Computed values

Compound  Space group  Theory  Result
tetragonal Co2Ni2Be  No. 139  r2SCAN  unit cell volume 99.10 Å³; number of formula units Z 2
rhombohedral BiI3  R-3  PBE+D3(BJ)  volume of the unit cell (hexagonal axes) 1012 Å³; number of formula units Z 6
trigonal Mg2Al2Se3Te2  No. 164  vdW-DF3-opt2  unit cell volume 235.0 Å³; number of formula units Z 1
tetragonal CsBr2F  No. 123  r2SCAN+rVV10  unit cell volume 128.5 Å³; number of formula units Z 1; volume per atom 32.13 Å³